Computed values

When VPt12Sn3 [P4/mmm] is calculated with DFT (r2SCAN), the site moments (V) is 1.47 μB.
When Fe2Ni5Pd5 [C2/m] is calculated with DFT (r2SCAN), the site moments (Fe) is 3.33 μB.
When RbPuV2O8 [C2/m] is calculated with DFT (r2SCAN), the site moments (Pu) is 2.70 μB.
We ran r2SCAN+U on RbPb2PuCl8 [P-1] and found that its site moments (Pu) is 4.72 μB.
We ran r2SCAN+rVV10 on FeThBr [P-3m1] and found that its site moments (Fe) is 2.21 μB and its site moments (Th) is -0.35 μB.
When MgZrFe4 [F-43m] is calculated with DFT (r2SCAN), the site moments (Mg) is -0.18 μB, the site moments (Zr) is -0.77 μB and the site moments (Fe) is 2.51 μB.
We ran DFT (r2SCAN) on Sc9In2Ga [P4/mmm] and found that its site moments (In) is -0.07 μB and its site moments (Ga) is -0.09 μB.
We ran DFT (r2SCAN) on CaGaF6 [Fm-3m] and found that its site moments (F) is 0.16 μB.
When Np2ClF6 [Immm] is calculated with DFT (r2SCAN), the site moments (Np) is 3.03 μB.
When CrCl3·6H2O [C2/c] is calculated with r2SCAN+U+rVV10, the site moments (Cr) is 2.46 μB.
When Rb2KCeBr6 [P21/c] is calculated with r2SCAN+U, the site moments (Ce) is 1.01 μB.
When Cs2VO(P2O7) [Pnma] is calculated with r2SCAN+U, the site moments (V) is 0.71 μB.
We ran DFT (r2SCAN) on Yb2Ru3RhSi4 [P-4m2] and found that its site moments (Yb) is 0.34 μB.
We ran DFT (r2SCAN) on antiperovskite Ce3AlC and found that its site moments (Ce) is 0.68 μB, its site moments (Al) is -0.12 μB and its site moments (C) is -0.11 μB.
We ran r2SCAN+U+rVV10 on NiSb2F8·6H2O [P21/c] and found that its site moments (Ni) is 1.74 μB.
When Mn3Fe [I4/mmm] is calculated with DFT (r2SCAN), the site moments (Fe) is 2.55 μB.